{"compound": "Ba2 Ca1 F6", "space_group": "Fm3̄m, no. 225", "method": "HSE06 hybrid DFT", "atomic volume [Å^3/atom]": 16.7}
{"compound": "Be2 Sc1", "space_group": "P6/mmm, no. 191", "method": "r2SCAN meta-GGA", "atomic volume [Å^3/atom]": 13.8}
{"compound": "Al1 B1 N2", "space_group": "P3m1, no. 156", "method": "GGA-PBEsol", "atomic volume [Å^3/atom]": 8.2}
{"compound": "Ge2 Hg2 O5", "space_group": "C2/m, no. 12", "method": "HSE06 hybrid DFT", "atomic volume [Å^3/atom]": 15.9}